First-principles data

rhombohedral BiFeO3 in R3c was studied in DFT (PBEsol), where its hole conductivity effective mass (directional harmonic mean) equals 2.933 m0 and its largest local magnetic moment (spin contribution) equals 3.521 μB. As measured, it has an ordered moment of 3.75 μB (R3c, for Fe).

TeBr4 in #15 was studied in r²SCAN+rVV10 shifted to the HSE06 gap, where its n(0) equals 2.45, its high-frequency dielectric constant equals 5.98, its refractive index at a wavelength of 589 nm equals 2.71, its optical birefringence (λ → ∞) equals 0.150, its birefringence at 589 nm equals 0.227 and its V-number equals 6.3.

InBN2 in #115 was studied in HSEsol, where its calculated energy gap equals 1.94 eV.

ZrNb4Ru5 in #123 was studied in DFT (r2SCAN), where its small-sphere absorption in water over the 400–700 nm range equals 7.6 μm²/μm³ and its small-sphere absorption in water over the 700–1350 nm range equals 5.5 μm²/μm³.